Mg5O4(OH)F in P-3m1; r2SCAN+rVV10; unit cell volume (48 atoms) 446.9 Å³
In$_{2}$SnS in #166; LDA; volume of the conventional unit cell (hexagonal axes, 12 atoms) 287.1 Å³
CdZn$_{4}$Se$_{4}$Te in #44; Stillinger-Weber (force field); unit-cell volume 496.3 Å³; number of formula units Z 2
InTe in Pnnm; rMS-RPBEl; conventional cell volume (8 atoms) 240.1 Å³
Gd3Pt in Pnma; r2SCAN; unit cell volume 462.6 Å³; number of atoms in the cell 16
ScTaNb$_{2}$Mn$_{2}$ in #44; revPBE; unit cell volume 200.5 Å³; number of atoms in the cell 12; volume per atom 16.70 Å³
NbPtS4 in P2/m; rVV10; cell volume V 121.8 Å³; number of formula units Z 1
CuTiO$_{3}$ in #9; r2SCAN+U; unit cell volume 205.4 Å³; number of atoms in the cell 20; volume per atom 10.27 Å³
In$_{2}$GaP$_{2}$Sb in #8; SevenNet-l3i5 (machine-learned potential); unit cell volume (Z = 2) 329.3 Å³
MgS in #160; r2SCAN; unit cell volume (hexagonal axes, Z = 18) 816.8 Å³
CaBNO$_{5}$ in #152; SevenNet-l3i5 (machine-learned potential); unit cell volume 239.7 Å³; number of atoms in the cell 24; volume per atom 9.989 Å³
BaIr$_{8}$P$_{4}$ in #87; r2SCAN; conventional cell volume (Z = 2) 427.4 Å³
TiAgCuAl in P4mm; r2SCAN; cell volume 60.10 Å³; number of atoms in the cell 4
Ga2Al2BAs5 in R3m; SevenNet-0 (machine-learned potential); unit-cell volume (hexagonal axes) 643.6 Å³; number of atoms in the cell 30
Ag2SnGeCl6 in R3; SevenNet-0 (machine-learned potential); unit cell volume (hexagonal axes) 872.1 Å³; number of formula units Z 3
FeCoNi in #44; LDA; unit cell volume (6 atoms) 61.53 Å³
tetragonal urea (CH$_{4}$N$_{2}$O); rVV10; volume of the conventional unit cell 139.5 Å³; number of formula units Z 2
InSe in #176; r2SCAN+rVV10; unit cell volume (Z = 12) 889.7 Å³
ZrTiCN in #160; r2SCAN; unit cell volume (hexagonal axes) 134.5 Å³; number of formula units Z 3
As2 Cr1 V1 in Pmc2₁; PBEsol; unit cell volume 113.1 Å³; number of atoms in the cell 8; volume per atom 14.14 Å³
diamond cubic Si in Fd-3m; WC; unit-cell volume (8 atoms) 163.1 Å³; volume per atom 20.39 Å³
hexagonal YFeO$_{3}$ in #194; PBE; unit cell volume (Z = 2) 127.1 Å³
Ni$_{5}$P$_{4}$ in #186; r2SCAN; unit cell volume 429.1 Å³; number of formula units Z 4
Ga2S3 in Imm2; LDA; cell volume V (Z = 2) 205.8 Å³